Calculated properties

r2SCAN+rVV10 gives orthorhombic Hf2LuCsO6 (Immm) a V/N of 17.3 Å³/atom.